DFT results

| crystal | space group | method | remark | result |
|---|---|---|---|---|
| Cs3KAg2Sb2 | Pm | DFT-LDA | - | conventional cell volume 291.7 Å³; number of formula units Z 1 |
| ScHgInC2 | P-4m2 | MACE-MPA-0 (machine-learned potential) | - | volume of the unit cell 89.04 Å³; number of formula units Z 1 |
| Mn3Ga2O8 | C2/m | r2SCAN+U | - | cell volume 282.4 Å³; number of formula units Z 2; volume per atom 10.86 Å³ |
| KRhBi | P4/nmm | r²SCAN | - | volume of the conventional unit cell 197.8 Å³; number of atoms in the cell 6 |
| MgZr11Si8 | P4/m | PET-OMat-S (machine-learned potential) | - | cell volume 373.6 Å³; number of formula units Z 1; volume per atom 18.68 Å³ |
| Ba3YRuO6 | R-3c | r²SCAN | - | volume of the conventional unit cell (hexagonal axes, Z = 6) 1069 Å³ |
| Ba6Pt2AuBr3 | C2/m | r2SCAN+rVV10 | - | conventional cell volume 865.9 Å³; number of atoms in the cell 24 |
| Na2AgBr3 | I4/mmm | AM05 | - | volume of the unit cell (Z = 2) 309.8 Å³; volume per atom 25.81 Å³ |
| GaAl4N2Sb3 | I-4m2 | HSE | doubtful: it relaxed to a cell whose proportions differ from the given one's by over 8% | cell volume V 390.1 Å³; number of formula units Z 2 |
| La6(NH2)2As5 | C2/m | r2SCAN+D4 | - | volume of the conventional unit cell 761.3 Å³; number of atoms in the cell 34; volume per atom 22.39 Å³ |
| Sr6GeN2 | C2/m | r2SCAN+D3(BJ) | - | unit-cell volume (Z = 2) 559.8 Å³ |
| Cd2Si2PSbAs2 | C2 | r2SCAN+SOC | - | unit cell volume 394.6 Å³; number of formula units Z 2 |
| PtSn4 | Ccce | r²SCAN | - | unit cell volume 479.0 Å³; number of atoms in the cell 20 |
| NaZn2AlS4 | I-42m | GGA-PBEsol | - | cell volume V (16 atoms) 333.0 Å³; volume per atom 20.81 Å³ |
| Mg3Rh4Si | I4/mmm | r²SCAN | - | cell volume V 222.4 Å³; number of formula units Z 2; volume per atom 13.90 Å³ |
| LaAuZn2Ga | Imm2 | GGA-PBEsol | - | unit-cell volume 195.6 Å³; number of formula units Z 2; volume per atom 19.56 Å³ |
| KSrAg2Sb2 | P-3m1 | r²SCAN | - | conventional cell volume (Z = 1) 185.0 Å³; volume per atom 30.83 Å³ |
| CrIn2Se2S2 | Imma | GGA-PBEsol | - | conventional cell volume 641.4 Å³; number of atoms in the cell 28 |
| Li2ScSbS4 | C2/m | MACE-MPA-0 (machine-learned potential) | - | cell volume V (16 atoms) 310.5 Å³ |
| L12 ZrIr3 | Pm-3m | GGA-PBE | - | cell volume V 62.60 Å³; number of atoms in the cell 4 |
| cubic GeTe | Fm-3m | SCAN | - | cell volume V (8 atoms) 208.0 Å³ |
| Ti2Al3Ag3 | Pm | PET-OMat-S (machine-learned potential) | doubtful: the cells may differ in a second way, such as a distortion that only some of them made, so their differences needn't come from the stated change | conventional cell volume (8 atoms) 134.1 Å³; volume per atom 16.76 Å³ |
| ZrMnZn3Hg | R3m | SevenNet-l3i5 (machine-learned potential) | - | unit-cell volume (hexagonal axes) 311.9 Å³; number of formula units Z 3 |
| Sc2Al | P63/mmc | PBE+D3 | - | volume of the conventional unit cell 122.7 Å³; number of atoms in the cell 6 |
| CePdCuGe2 | I-4m2 | r²SCAN | - | volume of the conventional unit cell 183.9 Å³; number of formula units Z 2 |
| MgSn3Se4 | R-3m | r2SCAN+rVV10 | - | volume of the unit cell (hexagonal axes) 610.1 Å³; number of formula units Z 3 |
| Ag2Al2SeS3 | C2 | MACE-MPA-0 (machine-learned potential) | - | unit cell volume 362.7 Å³; number of formula units Z 2 |
| ferruccite (NaBF4) | Cmcm | RPBE | - | unit cell volume (Z = 4) 320.3 Å³; volume per atom 13.35 Å³ |
| IrNi3Ge2Si2 | Pm | GGA-PBEsol | - | cell volume V (8 atoms) 104.9 Å³ |
| hcp In | - | TM | - | cell volume V 50.14 Å³; number of atoms in the cell 2; volume per atom 25.07 Å³ |
| B4Sb3P | P-43m | GGA-PBE | - | unit cell volume (8 atoms) 132.2 Å³ |
| Zr2RuIn | P4/mmm | GGA-PBEsol | - | unit cell volume 77.48 Å³; number of formula units Z 1 |